Formula  Symmetry  System  Functional  Result
Hf3Zr3NiSb2  P-62m  -  PET-OMat-S (machine-learned potential)  mean atomic volume 21 Å^3/atom
alpha-V$_{2}$O$_{5}$  -  mobile holes (h⁺)  r2SCAN + SOC  thermopower at 300 K for a doping level of 1e+18 cm⁻³ 702 uV/K; thermopower at 300 K for a doping level of 1e+19 cm⁻³ 504 uV/K; thermopower at 300 K for a doping level of 1e+20 cm⁻³ 308 uV/K; thermopower at 300 K for a doping level of 1e+21 cm⁻³ 133 uV/K